| Crystal | Space group | Theory | Result |
|---|---|---|---|
| RhPd3Si4 | Pm | r²SCAN | nearest-neighbour Rh–Si distance 2.39 Å; nearest-neighbour Pd–Si distance 2.41 Å |
| jervisite (NaScSi2O6) | - | r²SCAN | nearest-neighbour Si–O distance 1.60 Å; nearest-neighbour Sc–O distance 2.01 Å; nearest-neighbour Na–O distance 2.40 Å |
| lanthanum magnesium titanate | R-3 | r²SCAN | nearest-neighbour Ti–O distance 1.96 Å; nearest-neighbour Mg–O distance 2.05 Å; nearest-neighbour La–O distance 2.40 Å |
| BaPdCl5 | Immm | r2SCAN+rVV10 | nearest-neighbour Pd–Cl distance 2.32 Å; nearest-neighbour Ba–Cl distance 3.30 Å |
| Ba3Pd4Bi2As2 | P-3m1 | r2SCAN+rVV10 | nearest-neighbour Pd–As distance 2.57 Å; nearest-neighbour Pd–Bi distance 2.66 Å; nearest-neighbour Ba–As distance 3.33 Å; nearest-neighbour Ba–Pd distance 3.35 Å |
| Ca2AcUO6 | R3 | r2SCAN+U | nearest-neighbour U–O distance 2.17 Å; nearest-neighbour Ca–O distance 2.30 Å; nearest-neighbour Ac–O distance 2.44 Å |
| Sr4YMg5 | P4/mmm | r²SCAN | nearest-neighbour Y–Mg distance 3.34 Å; nearest-neighbour Sr–Mg distance 3.61 Å |
| RhZrTe2 | P21/c | r2SCAN+rVV10 | nearest-neighbour Rh–Te distance 2.65 Å; nearest-neighbour Rh–Zr distance 2.80 Å |
| chromium oxide trifluoride | P41 | r2SCAN+U | nearest-neighbour Cr–O distance 1.52 Å; nearest-neighbour Cr–F distance 1.74 Å |
| Al2TeO6 | P42/mnm | r²SCAN | nearest-neighbour Al–O distance 1.89 Å; nearest-neighbour Te–O distance 1.92 Å |
| AcCd3P3 | P63/mmc | r2SCAN+rVV10 | nearest-neighbour Cd–P distance 2.51 Å; nearest-neighbour Ac–P distance 3.08 Å |
| Y10Sn4C3 | I4/mmm | r²SCAN | nearest-neighbour Y–C distance 2.43 Å; nearest-neighbour Y–Sn distance 3.17 Å |
| Bi3AsS6 | P21/m | r2SCAN+rVV10 | nearest-neighbour As–S distance 2.25 Å; nearest-neighbour Bi–S distance 2.61 Å |
| Na3AcSb2Se6 | C2/m | r2SCAN+rVV10 | nearest-neighbour Sb–Se distance 2.89 Å; nearest-neighbour Na–Se distance 2.92 Å; nearest-neighbour Ac–Se distance 3.08 Å |
| RbGe2SiP3 | Pmc21 | r2SCAN+rVV10 | nearest-neighbour Si–P distance 2.28 Å; nearest-neighbour Ge–P distance 2.31 Å; nearest-neighbour Rb–P distance 3.38 Å |
| Na2ZnS2 | Ibam | r²SCAN | nearest-neighbour Zn–S distance 2.36 Å; nearest-neighbour Na–S distance 2.77 Å |
| Mo2Ni6Ir | Fmmm | r²SCAN | dNN(Ni–Ni) 2.45 Å; nearest-neighbour Mo–Ni distance 2.57 Å; nearest-neighbour Ni–Ir distance 2.59 Å |
| Sc2NbCu | P4/mmm | r²SCAN | nearest-neighbour Sc–Cu distance 2.79 Å; nearest-neighbour Sc–Nb distance 3.08 Å |
| Pd8Ga2Sb | C2/m | r²SCAN | nearest-neighbour Pd–Ga distance 2.47 Å; nearest-neighbour Pd–Sb distance 2.63 Å |
| La3CuN | P4/mbm | r2SCAN+rVV10 | nearest-neighbour La–N distance 2.55 Å; nearest-neighbour La–Cu distance 3.12 Å |
| MgIn9Ga2 | P4/mmm | r²SCAN | nearest-neighbour In–Ga distance 3.24 Å; dNN(In–In) 3.24 Å; nearest-neighbour Mg–In distance 3.24 Å |
| Cs3Li2YBr9 | P-3m1 | r2SCAN+rVV10 | nearest-neighbour Li–Br distance 2.64 Å; nearest-neighbour Y–Br distance 2.76 Å; nearest-neighbour Cs–Br distance 3.82 Å |
| K6ZnO4 | P63mc | r²SCAN | nearest-neighbour Zn–O distance 2.01 Å; nearest-neighbour K–O distance 2.63 Å |
| YPt2Si | Pnma | r²SCAN | nearest-neighbour Pt–Si distance 2.47 Å; nearest-neighbour Y–Si distance 2.96 Å |